Fe10B4GaGe (I422) by DFT-r2SCAN (remark: another spin order may be lower) → total magnetic moment per formula unit 23.52 μB
Cu9Mg2Eu (P63/mmc) by DFT-r2SCAN → total magnetic moment per formula unit 0.00 μB
bismuth zinc titanate (Bi2ZnTiO6) (R3) by DFT-r2SCAN → total magnetic moment per formula unit 0.00 μB
CoPt4SnSe12 (C2/m) by DFT-r2SCAN → total magnetic moment per formula unit 0.00 μB
Ta4Ra3O12 (Im-3m) by DFT-r2SCAN → total magnetic moment per formula unit 0.00 μB
Lu2CBr2 (R-3m) by r2SCAN+D4 → total magnetic moment per formula unit 0.00 μB
Al2PtRhTi2 (P-6m2) by DFT-r2SCAN → total magnetic moment per formula unit 0.31 μB
TiSi2O6 (C2) by r2SCAN+U → total magnetic moment per formula unit 0.00 μB
Pb2MnTeO6 (Fm-3m) by PBEsol+U (remark: not the ground state) → total magnetic moment per formula unit 5.0 μB
OsFe3Li2O8 (Cc) by r2SCAN+U → total magnetic moment per formula unit 0.00 μB
PdAgCo4 (P4/mmm) by DFT-PBEsol (remark: another spin order may be lower) → total magnetic moment per formula unit 6.88 μB
GeCrTe3 (R-3) by WC → total magnetic moment per formula unit 3.0 μB
LiCd2AlTe4 (Pmn21) by r2SCAN+rVV10 → total magnetic moment per formula unit 0.00 μB
KCs5S2 (I4/mcm) by DFT-PBE → total magnetic moment per formula unit 0.00 μB
Rh3Cr (Pm-3m) by PBEsol+SOC (remark: other calculations of this phase find no net moment) → total magnetic moment per formula unit 1.20 μB
CrLiTe2 (P-3m1) by DFT-PBEsol (remark: other calculations of this phase find no net moment) → total magnetic moment per formula unit 3.01 μB
Be4Si2O9H2 (Cmc21) by r2SCAN+rVV10 → total magnetic moment per formula unit 0.00 μB
matlockite-type BaIF (P4/nmm) by DFT-r2SCAN → total magnetic moment per formula unit 0.00 μB
Pd2Y6C (C2/m) by DFT-HSE06 (remark: the magnetic order is undecided) → total magnetic moment per formula unit 1.28 μB
GaAcLi2 (Fm-3m) by r2SCAN+rVV10 → total magnetic moment per formula unit 0.00 μB
V6CrSb3O24 (R3) by r2SCAN+U → total magnetic moment per formula unit 3.00 μB
AgYbGe (P-62m) by vdW-DF2 → total magnetic moment per formula unit 0.00 μB
Na2CsHSe2 (I4mm) by DFT-r2SCAN → total magnetic moment per formula unit 0.00 μB
HfRaN2 (P4/nmm) by DFT-r2SCAN → total magnetic moment per formula unit 0.00 μB